Simulation summary

With PBE, we obtain for tetragonal LiInSe [No. 123] a volume of the conventional unit cell (Z = 1) of 77.48 Å³.
Calculations on β-tridymite silicon dioxide with PET-OMat-S (machine-learned potential) yield a volume of the conventional unit cell (Z = 4) of 207.4 Å³.
With PBEsol, we obtain for trigonal AlRe$_8$Ti$_3$ [No. 156] a volume of the conventional unit cell (12 atoms) of 189.8 Å³.
With PBEsol, we obtain for orthorhombic Nb$_6$AsP$_5$ [No. 44] a volume of the conventional unit cell (24 atoms) of 379.3 Å³.
With r2SCAN, we obtain for MgPd5Al [P4/mmm] a volume of the conventional unit cell (Z = 1) of 109.8 Å³.
With r2SCAN, we obtain for Sc6AlGaO2 [Fmmm] a volume of the conventional unit cell of 678.6 Å³, a number of atoms in the cell of 40 and a volume per atom of 16.97 Å³.
With r2SCAN, we obtain for hexagonal Bi$_2$ZnZr$_6$ [No. 189] a volume of the conventional unit cell of 204.7 Å³ and a number of formula units Z of 1.
With r2SCAN, we obtain for tetragonal Pd$_2$ZrSr [No. 123] a volume of the conventional unit cell of 88.32 Å³, a number of atoms in the cell of 4 and a volume per atom of 22.08 Å³.
With PBEsol, we obtain for cubic GaCoLaCa [No. 216] (remark: not the ground state) a volume of the conventional unit cell (Z = 4) of 354.5 Å³.
With HSE06, we obtain for SrPt3Al2 [P6/mmm] a volume of the conventional unit cell of 109.2 Å³, a number of formula units Z of 1 and a volume per atom of 18.19 Å³.
With PET-OMat-S (machine-learned potential), we obtain for FeCu4Al5 [P4/mmm] a volume of the conventional unit cell of 128.9 Å³, a number of formula units Z of 1 and a volume per atom of 12.89 Å³.
Calculations on cubic K$_3$AsO$_4$ [No. 217] with HSE06 yield a volume of the conventional unit cell of 288.5 Å³ and a number of atoms in the cell of 16.